C14H13CuN5O2 (P-1) / r2SCAN+rVV10 / occupation n_2p per N atom 3.3 / centroid of the occupied N 2p PDOS (E_VBM = 0) -5.10 eV / occupation n_1s per H atom 0.7 / centroid of the occupied H 1s PDOS (E_VBM = 0) -6.36 eV
FeSi4P4 (P1) / r2SCAN / occupation n_3d per Fe atom 7.2 / centroid of the occupied Fe 3d PDOS (E_VBM = 0) -1.23 eV / occupation n_3p per Si atom 2.5 / occupation n_3p per P atom 3.6 / centroid of the occupied P 3p PDOS (E_VBM = 0) -4.02 eV
Ca3Ag2Br8 (C2/m) / r2SCAN+rVV10 / occupation n_4d per Ag atom 9.9 / centroid of the occupied Ag 4d PDOS (E_VBM = 0) -1.78 eV / occupation n_4p per Br atom 5.7 / centroid of the occupied Br 4p PDOS (E_VBM = 0) -1.70 eV
cubic Au₃CsF₁₂Na₄ (Im3̄) / r2SCAN / occupation n_5p per Cs atom 5.9 / Cs 5p-band center vs. E_F (occupied states) -7.02 eV / occupation n_5d per Au atom 8.9 / Au 5d-band center vs. E_F (occupied states) -3.62 eV / occupation n_2p per F atom 5.6 / F 2p-band center vs. E_F (occupied states) -4.46 eV
monoclinic AcK₂O₆Pu (P2₁/c) / r2SCAN+U / occupation n_3p per K atom 5.9 / centroid of the occupied K 3p PDOS (E_VBM = 0) -11.94 eV / occupation n_6d per Ac atom 1.1 / centroid of the occupied Ac 6d PDOS (E_VBM = 0) -2.26 eV / occupation n_5f per Ac atom 0.5 / centroid of the occupied Ac 5f PDOS (E_VBM = 0) -1.66 eV
monoclinic CaO₆RhSr₂ (P2₁/c) / r2SCAN / occupation n_4d per Rh atom 6.4 / centroid of the occupied Rh 4d PDOS (E_VBM = 0) -4.73 eV / occupation n_2p per O atom 5.1 / centroid of the occupied O 2p PDOS (E_VBM = 0) -1.79 eV
monoclinic Nb₂V₂W₃ (C2/m) / r2SCAN / occupation n_4d per Nb atom 4.3 / Nb 4d-band center vs. E_F (occupied states) -2.15 eV / occupation n_3d per V atom 3.9 / V 3d-band center vs. E_F (occupied states) -1.35 eV / occupation n_5d per W atom 5.0 / W 5d-band center vs. E_F (occupied states) -2.19 eV
monoclinic AsLa₄PSb₂ (P2/m) / r2SCAN+rVV10 / occupation n_5d per La atom 1.9 / occupation n_4f per La atom 0.2 / La 4f-band center vs. E_F (occupied states) -1.22 eV / occupation n_5s per Sb atom 1.5 / Sb 5s-band center vs. E_F (occupied states) -8.30 eV / occupation n_5p per Sb atom 3.8
TbCoGa5 (P4/mmm) / r2SCAN / occupation n_4p per Ga atom 2.0 / Ga 4p-band center vs. E_F (occupied states) -3.66 eV
C14H12ClNO2 (P-1) / r2SCAN+rVV10 / occupation n_2p per C atom 2.7 / centroid of the occupied C 2p PDOS (E_VBM = 0) -5.28 eV / occupation n_1s per H atom 0.6 / centroid of the occupied H 1s PDOS (E_VBM = 0) -6.16 eV / occupation n_2p per O atom 4.5 / centroid of the occupied O 2p PDOS (E_VBM = 0) -5.03 eV
Y8CuGe5 (I-4) / r2SCAN / occupation n_4p per Ge atom 3.2 / Ge 4p-band center vs. E_F (occupied states) -1.93 eV
monoclinic C₁₃H₁₆N₂O₄ (P2₁) / r2SCAN+rVV10 / occupation n_2p per N atom 3.3 / centroid of the occupied N 2p PDOS (E_VBM = 0) -5.33 eV
monoclinic GeTa₂Te₄ (P2₁/c) / r2SCAN+rVV10 / occupation n_4s per Ge atom 1.5 / Ge 4s-band center vs. E_F (occupied states) -9.34 eV / occupation n_4p per Ge atom 2.7 / occupation n_5d per Ta atom 4.1 / Ta 5d-band center vs. E_F (occupied states) -2.95 eV / occupation n_5s per Te atom 1.8
tetragonal B₂IrRhSr (I4̄m2) / r2SCAN / occupation n_4d per Rh atom 8.2 / Rh 4d-band center vs. E_F (occupied states) -3.63 eV / occupation n_5d per Ir atom 7.9 / Ir 5d-band center vs. E_F (occupied states) -3.95 eV / occupation n_2p per B atom 2.5 / B 2p-band center vs. E_F (occupied states) -4.03 eV
triclinic C₁₂H₁₁NO₃ (P1̄) / r2SCAN+rVV10 / occupation n_2p per N atom 3.3 / centroid of the occupied N 2p PDOS (E_VBM = 0) -5.50 eV
Hf3Cu2Ge3 (Cmcm) / r2SCAN / occupation n_4p per Ge atom 3.2 / Ge 4p-band center vs. E_F (occupied states) -3.80 eV
monoclinic Cl₅CuKMg (C2/c) / r2SCAN+U+rVV10 / occupation n_3p per K atom 6.0 / centroid of the occupied K 3p PDOS (E_VBM = 0) -11.11 eV / occupation n_3d per Cu atom 9.3 / centroid of the occupied Cu 3d PDOS (E_VBM = 0) -3.30 eV / occupation n_3p per Cl atom 5.7 / centroid of the occupied Cl 3p PDOS (E_VBM = 0) -1.49 eV
hexagonal AsCrNi (P6̄2m) / r2SCAN / occupation n_3d per Cr atom 5.1 / Cr 3d-band center vs. E_F (occupied states) -2.08 eV / occupation n_3d per Ni atom 8.9 / Ni 3d-band center vs. E_F (occupied states) -2.11 eV / occupation n_4s per As atom 1.6 / As 4s-band center vs. E_F (occupied states) -12.58 eV
tetragonal CaGa₉Y₂ (P4/mmm) / r2SCAN / occupation n_4d per Y atom 2.4 / Y 4d-band center vs. E_F (occupied states) -2.69 eV / occupation n_4s per Ga atom 1.2 / Ga 4s-band center vs. E_F (occupied states) -5.94 eV / occupation n_4p per Ga atom 2.0 / Ga 4p-band center vs. E_F (occupied states) -3.11 eV
rhombohedral Br₈In₃PbTl₃ (R3̄m) / r2SCAN+rVV10 / occupation n_6s per Tl atom 2.0 / centroid of the occupied Tl 6s PDOS (E_VBM = 0) -4.45 eV / occupation n_6p per Tl atom 0.8 / occupation n_6s per Pb atom 2.0 / centroid of the occupied Pb 6s PDOS (E_VBM = 0) -7.50 eV / occupation n_6p per Pb atom 1.3
Ru5Rh4 (I4/mmm) / r2SCAN / occupation n_4d per Ru atom 7.1 / Ru 4d-band center vs. E_F (occupied states) -3.16 eV / occupation n_4d per Rh atom 8.1 / Rh 4d-band center vs. E_F (occupied states) -3.16 eV
trigonal barium digermanide (P3̄m1) / r2SCAN / occupation n_5p per Ba atom 5.9 / Ba 5p-band center vs. E_F (occupied states) -14.07 eV / occupation n_4s per Ge atom 1.5 / Ge 4s-band center vs. E_F (occupied states) -8.64 eV / occupation n_4p per Ge atom 3.1 / Ge 4p-band center vs. E_F (occupied states) -3.06 eV
orthorhombic FeGe₃V₁₂ (Pmmm) / r2SCAN / occupation n_3d per V atom 4.0 / V 3d-band center vs. E_F (occupied states) -1.65 eV / occupation n_3d per Fe atom 6.8 / Fe 3d-band center vs. E_F (occupied states) -2.40 eV / occupation n_4s per Ge atom 1.3 / Ge 4s-band center vs. E_F (occupied states) -9.76 eV
monoclinic Ca₃La₂O₁₄Sb₃ (C2/m) / r2SCAN / occupation n_5d per La atom 1.1 / La 5d-band center vs. E_F (occupied states) -1.98 eV / occupation n_4f per La atom 0.2 / La 4f-band center vs. E_F (occupied states) -0.96 eV / occupation n_5s per Sb atom 0.7 / Sb 5s-band center vs. E_F (occupied states) -7.60 eV
tetragonal AgGa₃Pt₁₂ (P4/mmm) / r2SCAN / occupation n_4p per Ga atom 2.1 / Ga 4p-band center vs. E_F (occupied states) -5.03 eV
monoclinic rubidium tellurite (C2/m) / r2SCAN / occupation n_2p per O atom 5.1 / centroid of the occupied O 2p PDOS (E_VBM = 0) -1.47 eV
WMoS4 (Cmm2) / r2SCAN+rVV10 / occupation n_5d per W atom 4.9 / occupation n_4d per Mo atom 5.2 / centroid of the occupied Mo 4d PDOS (E_VBM = 0) -3.67 eV / occupation n_3p per S atom 4.3 / centroid of the occupied S 3p PDOS (E_VBM = 0) -4.04 eV
trigonal AgCrH₆Rb₂ (P3̄m1) / r2SCAN / occupation n_4p per Rb atom 6.0 / centroid of the occupied Rb 4p PDOS (E_VBM = 0) -10.77 eV / occupation n_3d per Cr atom 4.9 / centroid of the occupied Cr 3d PDOS (E_VBM = 0) -1.09 eV / occupation n_4d per Ag atom 9.9 / centroid of the occupied Ag 4d PDOS (E_VBM = 0) -3.22 eV
hexagonal As₂CaPd₂Sc (P6₃/mmc) / r2SCAN / occupation n_3d per Sc atom 1.8 / Sc 3d-band center vs. E_F (occupied states) -2.77 eV / occupation n_4d per Pd atom 9.3 / Pd 4d-band center vs. E_F (occupied states) -3.51 eV / occupation n_4s per As atom 1.6 / As 4s-band center vs. E_F (occupied states) -11.61 eV
Ag4SO4 (I-42m) / r2SCAN / occupation n_4d per Ag atom 9.9 / Ag 4d-band center vs. E_F (occupied states) -3.92 eV / occupation n_3p per S atom 1.2 / S 3p-band center vs. E_F (occupied states) -8.80 eV / occupation n_2p per O atom 4.9 / O 2p-band center vs. E_F (occupied states) -5.60 eV
orthorhombic As₃K₅O₁₀ (P2₁2₁2₁) / r2SCAN / occupation n_3p per K atom 6.0 / centroid of the occupied K 3p PDOS (E_VBM = 0) -11.22 eV / occupation n_4s per As atom 0.5 / centroid of the occupied As 4s PDOS (E_VBM = 0) -7.89 eV / occupation n_4p per As atom 1.3 / centroid of the occupied As 4p PDOS (E_VBM = 0) -4.15 eV
filled skutterudite BaGe₁₂Pt₄ / r2SCAN / occupation n_4p per Ge atom 2.6 / Ge 4p-band center vs. E_F (occupied states) -3.12 eV